First-principles data

Formula & Space group & Theory & Energy of formation [eV/atom] \\
\hline
Ruddlesden–Popper Ta$_{2}$SrLi$_{2}$O$_{7}$ & I4/mmm & r2SCAN meta-GGA & -3.05 \\